Computed values

r²SCAN with HSE06 band edges run on calcium metastannate (CaSnO3) (Pnma, no. 62), vanadium atom occupying a Sn lattice site finished: emission width at 300 K (hole capture at charge 0) = 0.63 eV
r²SCAN with HSE06 band edges run on double perovskite NaCa2IO6, F_{O}, site 4e at 0.26 0.73 0.43 finished: emission width at 300 K (hole capture at charge 0) = 0.77 eV
r²SCAN with HSE06 band edges run on cesium scandium double molybdate (CsScMo2O8) (P-3m1, no. 164), F_{O}, site 2d at 1/3 2/3 0.06 (remark: further charges may be stable) finished: emission width at 300 K (hole capture at charge 0) = 0.80 eV
r²SCAN with HSE06 band edges run on clinopyroxene MgGeO3 (C2/c), Mg on Ge's site finished: emission width at 300 K (hole capture at charge -2) = 0.62 eV
r²SCAN with HSE06 band edges run on Ga3 La1 O7 Sr1 (Cmm2, no. 35), V_{Ga}, site 4e at 0 0.36 0.54 finished: emission width at 300 K (hole capture at charge -3) = 0.55 eV
r²SCAN with HSE06 band edges run on chalcopyrite copper indium disulfide (I-42d, no. 122), S_{In} finished: emission width at 300 K (electron capture at charge +1) = 0.23 eV
r²SCAN with HSE06 band edges run on strontium nitride fluoride (Sr2NF) (Fd-3m, no. 227), N_{F} (remark: further charges may be stable) finished: emission width at 300 K (electron capture at charge -1) = 0.43 eV
HSE run on La2Ti2O7 (P21), interstitial H finished: emission width at 300 K (hole capture at charge 0) = 0.70 eV
r²SCAN with HSE06 band edges run on B2 C1 S1 (I-42d, no. 122), C_{i} (remark: further charges may be stable) finished: emission width at 300 K (electron capture at charge +1) = 0.44 eV
r²SCAN with HSE06 band edges run on rutile tin(IV) oxide, Mo_{Sn} (remark: further charges may be stable) finished: emission width at 300 K (hole capture at charge +1) = 0.60 eV
r²SCAN+rVV10 with HSE06 band edges run on Ba1 In2 Se4 (Fddd, no. 70), K_{Ba}, site 8b at 0.12 0.12 0.62 (remark: further charges may be stable) finished: emission width at 300 K (electron capture at charge 0) = 0.39 eV
r²SCAN with HSE06 band edges run on O8 Sr2 Zr3 (C2/m, no. 12), Zr_{Sr} (remark: further charges may be stable) finished: emission width at 300 K (hole capture at charge +1) = 0.65 eV
r²SCAN with HSE06 band edges run on C1 F1 N2 Y1 (P21/m, no. 11), Mg_{Y} (remark: further charges may be stable) finished: emission width at 300 K (electron capture at charge 0) = 0.58 eV
r²SCAN+rVV10 with HSE06 band edges run on bulk Janus 2H-molybdenum sulfoselenide, V_{Mo} finished: emission width at 300 K (hole capture at charge -2) = 0.16 eV
r²SCAN with HSE06 band edges run on Ruddlesden–Popper Ba3Sn2O7, O_{i} (remark: further charges may be stable) finished: emission width at 300 K (electron capture at charge +1) = 0.70 eV
r²SCAN with HSE06 band edges run on Y3TaO7 (C2221), interstitial Ta finished: emission width at 300 K (hole capture at charge +1) = 0.58 eV
r²SCAN with HSE06 band edges run on dimagnesium diborate (Mg2B2O5) (P-1, no. 2), F_{O}, site 2i at 0.27 0.72 0.51 finished: emission width at 300 K (hole capture at charge -1) = 1.13 eV
r²SCAN with HSE06 band edges run on Mg2SeS (R-3m), Se vacancy (remark: further charges may be stable) finished: emission width at 300 K (hole capture at charge +1) = 0.53 eV
r²SCAN with HSE06 band edges run on N12 P6 S1 Zn4 (I-43m, no. 217), V_{Zn} finished: emission width at 300 K (electron capture at charge -1) = 0.50 eV
r²SCAN+rVV10 with HSE06 band edges run on Ba1 Mg1 Te2 (Pnma, no. 62), Te_{i} (remark: further charges may be stable) finished: emission width at 300 K (hole capture at charge -1) = 0.45 eV
r²SCAN with HSE06 band edges run on Al2 C1 S1 (I-42d, no. 122), Mg_{Al} (remark: further charges may be stable) finished: emission width at 300 K (electron capture at charge 0) = 0.32 eV
r²SCAN+rVV10 with HSE06 band edges run on Al1 As3 Sr3 (Cmce, no. 64), As_{Al} finished: emission width at 300 K (electron capture at charge +1) = 0.30 eV
r²SCAN+rVV10 with HSE06 band edges run on K4BeP2 (R-3m), Be vacancy finished: emission width at 300 K (hole capture at charge 0) = 0.42 eV
r²SCAN with HSE06 band edges run on two-layer pseudowollastonite (monocalcium silicate), V_{O}, site 8f at 0.23 0.4 0.39 (remark: further charges may be stable) finished: emission width at 300 K (electron capture at charge +1) = 0.85 eV